* Al2TiO5 (Cmc21): DFT (r2SCAN) maximum longitudinal piezoelectric modulus e 0.14 C/m2, maximum longitudinal piezoelectric coefficient d$_{33}$* 0.8 pC/N, highest shear-mode piezoelectric charge coefficient 5.6 pC/N, absolute value of the hydrostatic piezoelectric modulus d$_h$ 1.3 pC/N, maximum g$_{33}$ over all directions 6.6 mV m/N, largest squared electromechanical coupling coefficient for thickness vibration 0.1 %
* GeSe$_2$ (germanium(IV) selenide) (#43): r2SCAN+rVV10 and r2SCAN maximum longitudinal piezoelectric modulus e 0.14 C/m2, maximum longitudinal piezoelectric coefficient d$_{33}$* 3.4 pC/N, highest shear-mode piezoelectric charge coefficient 6.3 pC/N, absolute value of the hydrostatic piezoelectric modulus d$_h$ 2.6 pC/N, maximum g$_{33}$ over all directions 48.1 mV m/N, largest squared electromechanical coupling coefficient for thickness vibration 0.7 %
* Ca$_2$W$_3$O$_8$ (calcium tungsten oxide) (#8): r2SCAN+U maximum longitudinal piezoelectric modulus e 0.80 C/m2, maximum longitudinal piezoelectric coefficient d$_{33}$* 6.3 pC/N, highest shear-mode piezoelectric charge coefficient 10.3 pC/N, absolute value of the hydrostatic piezoelectric modulus d$_h$ 0.8 pC/N, maximum g$_{33}$ over all directions 56.5 mV m/N, largest squared electromechanical coupling coefficient for thickness vibration 2.6 %
* SrLaFeSnO6 (Pc): r2SCAN+U and HSE06 maximum longitudinal piezoelectric modulus e 0.40 C/m2, maximum longitudinal piezoelectric coefficient d$_{33}$* 1.9 pC/N, highest shear-mode piezoelectric charge coefficient 2.8 pC/N, absolute value of the hydrostatic piezoelectric modulus d$_h$ 0.8 pC/N, maximum g$_{33}$ over all directions 10.1 mV m/N, largest squared electromechanical coupling coefficient for thickness vibration 0.3 %
* AgMg2InS4 (Cm): DFT (r2SCAN) maximum longitudinal piezoelectric modulus e 0.74 C/m2, maximum longitudinal piezoelectric coefficient d$_{33}$* 14.5 pC/N, highest shear-mode piezoelectric charge coefficient 19.7 pC/N, absolute value of the hydrostatic piezoelectric modulus d$_h$ 3.0 pC/N, maximum g$_{33}$ over all directions 156 mV m/N, largest squared electromechanical coupling coefficient for thickness vibration 7.5 %
* Ta$_2$O$_5$ (ditantalum pentoxide) (#8): DFT (r2SCAN) maximum longitudinal piezoelectric modulus e 1.56 C/m2, maximum longitudinal piezoelectric coefficient d$_{33}$* 5.7 pC/N, highest shear-mode piezoelectric charge coefficient 10.3 pC/N, absolute value of the hydrostatic piezoelectric modulus d$_h$ 2.2 pC/N, maximum g$_{33}$ over all directions 19.9 mV m/N, largest squared electromechanical coupling coefficient for thickness vibration 2.5 %
* β-silver tetraiodocadmate (#121): r2SCAN+rVV10 and r2SCAN maximum longitudinal piezoelectric modulus e 0.25 C/m2, maximum longitudinal piezoelectric coefficient d$_{33}$* 16.5 pC/N, highest shear-mode piezoelectric charge coefficient 34.2 pC/N, absolute value of the hydrostatic piezoelectric modulus d$_h$ 0.0 pC/N, maximum g$_{33}$ over all directions 261 mV m/N, largest squared electromechanical coupling coefficient for thickness vibration 3.8 %
* VS$_3$O$_9$ (#9): r2SCAN+U and HSE06 maximum longitudinal piezoelectric modulus e 0.49 C/m2, absolute value of the hydrostatic piezoelectric modulus d$_h$ 12.0 pC/N, largest squared electromechanical coupling coefficient for thickness vibration 3.6 %, maximum effective transverse piezoelectric coefficient e$_{31}$,f 0.59 C/m2
* ordered BeGeAs$_{1.5}$P$_{0.5}$ (#5): DFT (r2SCAN) maximum longitudinal piezoelectric modulus e 0.19 C/m2, maximum longitudinal piezoelectric coefficient d$_{33}$* 1.2 pC/N, highest shear-mode piezoelectric charge coefficient 2.0 pC/N, absolute value of the hydrostatic piezoelectric modulus d$_h$ 0.4 pC/N, maximum g$_{33}$ over all directions 11.8 mV m/N, largest squared electromechanical coupling coefficient for thickness vibration 0.2 %
* Cu2SiTe3 (Cc): r2SCAN+rVV10 and r2SCAN maximum longitudinal piezoelectric modulus e 0.24 C/m2, maximum longitudinal piezoelectric coefficient d$_{33}$* 2.9 pC/N, highest shear-mode piezoelectric charge coefficient 3.9 pC/N, absolute value of the hydrostatic piezoelectric modulus d$_h$ 0.9 pC/N, maximum g$_{33}$ over all directions 18.3 mV m/N, largest squared electromechanical coupling coefficient for thickness vibration 0.3 %
* SrZn$_2$WN$_4$ (strontium zinc tungsten nitride) (#121): DFT (r2SCAN) maximum longitudinal piezoelectric modulus e 0.33 C/m2, maximum longitudinal piezoelectric coefficient d$_{33}$* 2.9 pC/N, highest shear-mode piezoelectric charge coefficient 7.1 pC/N, absolute value of the hydrostatic piezoelectric modulus d$_h$ 0.0 pC/N, maximum g$_{33}$ over all directions 21.5 mV m/N, largest squared electromechanical coupling coefficient for thickness vibration 0.4 %
* Pb4TiO6 (Cc): DFT (r2SCAN) maximum longitudinal piezoelectric modulus e 1.00 C/m2, maximum longitudinal piezoelectric coefficient d$_{33}$* 19.9 pC/N, highest shear-mode piezoelectric charge coefficient 31.5 pC/N, absolute value of the hydrostatic piezoelectric modulus d$_h$ 10.5 pC/N, maximum g$_{33}$ over all directions 70.9 mV m/N, largest squared electromechanical coupling coefficient for thickness vibration 5.3 %
* MgHgZn2Se4 (I-42m): r2SCAN+rVV10 and r2SCAN maximum longitudinal piezoelectric modulus e 0.24 C/m2, maximum longitudinal piezoelectric coefficient d$_{33}$* 4.2 pC/N, highest shear-mode piezoelectric charge coefficient 8.7 pC/N, absolute value of the hydrostatic piezoelectric modulus d$_h$ 0.0 pC/N, maximum g$_{33}$ over all directions 43.4 mV m/N, largest squared electromechanical coupling coefficient for thickness vibration 0.6 %
* CsGeB$_3$O$_7$ (#33): DFT (r2SCAN) maximum longitudinal piezoelectric modulus e 0.16 C/m2, maximum longitudinal piezoelectric coefficient d$_{33}$* 1.8 pC/N, highest shear-mode piezoelectric charge coefficient 5.1 pC/N, absolute value of the hydrostatic piezoelectric modulus d$_h$ 0.8 pC/N, maximum g$_{33}$ over all directions 38.0 mV m/N, largest squared electromechanical coupling coefficient for thickness vibration 0.5 %
* NaPO$_3$NH$_3$ (sodium hydrogen phosphoramidate) (#173): DFT (r2SCAN) maximum longitudinal piezoelectric modulus e 0.49 C/m2, maximum longitudinal piezoelectric coefficient d$_{33}$* 8.8 pC/N, highest shear-mode piezoelectric charge coefficient 10.3 pC/N, absolute value of the hydrostatic piezoelectric modulus d$_h$ 9.4 pC/N, maximum g$_{33}$ over all directions 204 mV m/N, largest squared electromechanical coupling coefficient for thickness vibration 9.2 %
* Ba3SnS4 (Pmm2): r2SCAN+rVV10 and r2SCAN maximum longitudinal piezoelectric modulus e 1.65 C/m2, absolute value of the hydrostatic piezoelectric modulus d$_h$ 17.1 pC/N, maximum g$_{33}$ over all directions 235 mV m/N, largest squared electromechanical coupling coefficient for thickness vibration 15.6 %
* chalcopyrite magnesium silicon diphosphide: DFT (r2SCAN) maximum longitudinal piezoelectric modulus e 0.23 C/m2, maximum longitudinal piezoelectric coefficient d$_{33}$* 2.3 pC/N, highest shear-mode piezoelectric charge coefficient 7.2 pC/N, absolute value of the hydrostatic piezoelectric modulus d$_h$ 0.0 pC/N, maximum g$_{33}$ over all directions 25.9 mV m/N, largest squared electromechanical coupling coefficient for thickness vibration 0.4 %
* InPSe₃S (P1): r2SCAN+rVV10 and r2SCAN maximum longitudinal piezoelectric modulus e 0.18 C/m2, maximum longitudinal piezoelectric coefficient d$_{33}$* 4.9 pC/N, highest shear-mode piezoelectric charge coefficient 15.2 pC/N, absolute value of the hydrostatic piezoelectric modulus d$_h$ 2.3 pC/N, maximum g$_{33}$ over all directions 58.5 mV m/N, largest squared electromechanical coupling coefficient for thickness vibration 0.7 %
* Mn2FeNbO6 (R3): r2SCAN+U and HSE06 maximum longitudinal piezoelectric modulus e 2.66 C/m2, maximum longitudinal piezoelectric coefficient d$_{33}$* 16.8 pC/N, highest shear-mode piezoelectric charge coefficient 31.3 pC/N, absolute value of the hydrostatic piezoelectric modulus d$_h$ 10.9 pC/N, maximum g$_{33}$ over all directions 57.5 mV m/N, largest squared electromechanical coupling coefficient for thickness vibration 10.7 %
* Zn$_3$MnSe$_4$ (zinc manganese selenide) (#121): r2SCAN and PBEsol+U maximum longitudinal piezoelectric modulus e 0.03 C/m2, maximum longitudinal piezoelectric coefficient d$_{33}$* 0.5 pC/N, highest shear-mode piezoelectric charge coefficient 0.9 pC/N, absolute value of the hydrostatic piezoelectric modulus d$_h$ 0.0 pC/N, maximum g$_{33}$ over all directions 5.5 mV m/N, largest squared electromechanical coupling coefficient for thickness vibration 0.0 %
* c-sodium tetrathiophosphate: DFT (r2SCAN) maximum longitudinal piezoelectric modulus e 1.16 C/m2, absolute value of the hydrostatic piezoelectric modulus d$_h$ 0.0 pC/N, maximum g$_{33}$ over all directions 517 mV m/N, largest squared electromechanical coupling coefficient for thickness vibration 32.3 %, maximum squared thickness-shear coupling factor 89.5 %
* Ca4Sb2Te (I-42d): r2SCAN+rVV10 and r2SCAN maximum longitudinal piezoelectric modulus e 0.23 C/m2, maximum longitudinal piezoelectric coefficient d$_{33}$* 5.1 pC/N, highest shear-mode piezoelectric charge coefficient 9.8 pC/N, absolute value of the hydrostatic piezoelectric modulus d$_h$ 0.0 pC/N, maximum g$_{33}$ over all directions 33.3 mV m/N, largest squared electromechanical coupling coefficient for thickness vibration 0.5 %
* ZrOSe (#198): DFT (r2SCAN) maximum longitudinal piezoelectric modulus e 0.39 C/m2, maximum longitudinal piezoelectric coefficient d$_{33}$* 3.3 pC/N, highest shear-mode piezoelectric charge coefficient 5.7 pC/N, absolute value of the hydrostatic piezoelectric modulus d$_h$ 0.0 pC/N, maximum g$_{33}$ over all directions 19.5 mV m/N, largest squared electromechanical coupling coefficient for thickness vibration 0.4 %
* Sr₂NbWN₅ (Cmc2₁): DFT (r2SCAN) maximum longitudinal piezoelectric modulus e 0.26 C/m2, maximum longitudinal piezoelectric coefficient d$_{33}$* 2.5 pC/N, highest shear-mode piezoelectric charge coefficient 6.5 pC/N, absolute value of the hydrostatic piezoelectric modulus d$_h$ 0.6 pC/N, maximum g$_{33}$ over all directions 21.4 mV m/N, largest squared electromechanical coupling coefficient for thickness vibration 0.5 %